the strontium platinum gold phosphide Sr2PtAuP2 (P-6m2) was studied in r2SCAN, where its lightness in the CIE L*a*b* color space equals 69, its a* value equals -6, its color parameter b* equals 7 and its C*_ab equals 10.

Within r2SCAN, the La-Ag-In compound LaAg2In3 (Immm) is found to have a lightness in the CIE L*a*b* color space of 84, an a* value of 1, a color parameter b* of 5 and a C*_ab of 5.